Simulation summary

According to the RPA on formation and cohesion (on r²SCAN's orbitals), Cu$_{13}$Ni$_{3}$ (Amm2, No. 38) has a cohesive energy E$_{coh}$ from ACFDT-RPA of 3.43 eV atom⁻¹ and a random-phase-approximation (RPA) formation energy of 0.02 eV atom⁻¹.
According to r²SCAN, against HSE06's band edges, interstitial H in YZnPO (R-3m) has a position of the defect's donor level below E$_{CBM}$ of 1.81 eV, an acceptor energy level E$_{A}$ measured from the top of the valence band of 0.23 eV and a trap depth of the deepest defect level, relative to the nearest band edge of 0.23 eV.
According to r²SCAN-L, Mo$_{2}$InKO$_{8}$ (P$\bar{3}$m1, No. 164) (remark: doubtful) has a CBM effective mass of 3.29 m_e.
According to r2SCAN, Be$_{2}$Ti$_{3}$Si$_{3}$ (Cmcm, No. 63) has a theoretical band gap of 0.00 eV.
According to HSE06, Y3GeTe2 (C2/c) has a theoretical band gap of 0.00 eV.
At the HSE06 level, AgCsS$_{3}$ (C2/c, No. 15) shows a CBM effective mass of 0.55 m_e.
According to r2SCAN, NpMg$_{3}$Rb$_{2}$F$_{12}$ (R$\bar{3}$m, No. 166) has an energy offset ΔE to the next same-spin valence band of 0.00 eV and an absolute VBM↑–VBM↓ separation of 1.94 eV.
At the r2SCAN level, CdNa$_{2}$Cl$_{4}$ (Cmmm, No. 65) (on the lattice of Na2CdBr4) shows a lowest zone-centre optic mode frequency (negative when imaginary) of 58.21 cm^-1, an average high-frequency dielectric constant of 2.411 and a mean long-wavelength refractive index of 1.553.
At the r²SCAN+U level, Fe$_{2}$SnP$_{3}$O$_{12}$ (R$\bar{3}$c, No. 167) shows an atomic volume of 12.7 A^3/atom.
According to r2SCAN, InPt$_{2}$Sr$_{2}$ (Immm, No. 71) has a maximum ρλ over the transport axes of 31.5 ×10⁻¹⁶ Ω m².
At the rVV10 level, CdI2-type SiS$_{2}$ (+0.5% uniaxial strain along [11-20]) shows a ΔE vs. the undeformed cell of 0.250 meV per atom and a uniaxial stress (+ tensile, − compressive) of 0.851 GPa.
At the r2SCAN level, Ir$_{5}$SrGe$_{3}$ (P2$_{1}$/m, No. 11) shows an atomic volume of 16.5 A^3/atom.
At the r2SCAN level, Ti$_{2}$Sr$_{3}$O$_{5}$F$_{4}$ (I4/mmm, No. 139) shows an atomic volume of 12.5 A^3/atom.
At the r2SCAN level, PbCdP$_{8}$ (P4/nmm, No. 129) shows a theoretical minimum direct energy gap of 0.29 eV.
In experiments on Ru2Ge3 (P-4c2), the band gap is 0.34 eV (tetragonal high-temperature phase, high-temperature phase, gap derived from resistivity, resistivity vs temperature). At the HSE06 level, tetragonal Ru$_{2}$Ge$_{3}$ shows a theoretical band gap of 0.78 eV.
According to r2SCAN, amorphous Ni$_{53}$Ir$_{29}$Si$_{5}$N$_{13}$ (remark: a learned potential made the glass; this method failed its lab check) has a total thermal conductivity (300 K) of 6.30 W m⁻¹ K⁻¹, a 300 K electronic heat conductivity λ$_{e}$ of 5.78 W m⁻¹ K⁻¹ and a κ$_{ph}$ at room temperature of 0.53 W m⁻¹ K⁻¹.